Computed values

When a (121)-oriented surface of orthorhombic CdAsP (No. 24) is calculated with DFT-r2SCAN, the surface energy is 0.59 J/m2.
We ran DFT-r2SCAN on a (110)-oriented surface of tetragonal Fe5SiB2 (No. 140) and found that its surface energy is 2.43 J/m2.
We ran DFT-r2SCAN on a (102)-oriented surface of orthorhombic Ho3AlC3 (No. 51) and found that its surface energy is 1.64 J/m2.
We ran DFT-r2SCAN on a (11-22)-oriented surface of hexagonal Nb2Co3Al (No. 194) and found that its surface energy is 2.53 J/m2.
When the (001) surface of V4Au2C3 (C2/m) is calculated with DFT-r2SCAN, the surface energy is 0.80 J/m2.
When the (010) surface of Cr4N (Fdd2) (4.6 Å film) is calculated with DFT (LDA) (remark: doubtful: it includes the strain energy of another functional's geometry), the surface energy is 2.98 J/m2.
When the (100) surface of In2S3 (P21/m) (12.4 Å film) is calculated with DFT-HSE06 (remark: doubtful: it includes the strain energy of another functional's geometry), the surface energy is 0.31 J/m2.
When a (0001)-oriented surface of rhombohedral CuHf2N3 (No. 166) is calculated with DFT-r2SCAN (remark: may be polar), the surface energy is 1.78 J/m2.
We ran r2SCAN+rVV10 on a (10-1)-oriented surface of monoclinic V3O7(OH) (No. 11) and found that its surface energy is 0.20 J/m2.
We ran DFT-r2SCAN on a (001)-oriented surface of tetragonal Li2CaSnO4 (No. 121) and found that its surface energy is 0.79 J/m2.
We ran r2SCAN+rVV10 on a (010)-oriented surface of monoclinic AuSi2P3 (No. 9) and found that its surface energy is 0.85 J/m2.
When a (001)-oriented surface of orthorhombic SrHfO3 (No. 62) is calculated with DFT-r2SCAN, the surface energy is 1.43 J/m2.
When a (210)-oriented surface of cubic Co2MnAl (No. 225) is calculated with DFT-r2SCAN, the surface energy is 2.41 J/m2.
We ran DFT-r2SCAN on a (10-10)-oriented surface of hexagonal CaAuSb (No. 186) (terminated by half a layer of Ca, with AuSb beneath) and found that its surface energy is 0.84 J/m2.
When a (110)-oriented surface of tetragonal Cu2BeGeSe4 (No. 82) is calculated with DFT-r2SCAN, the surface energy is 0.52 J/m2.
When a (101)-oriented surface of orthorhombic Y12Cu5In (No. 71) is calculated with DFT-PBEsol, the surface energy is 1.18 J/m2.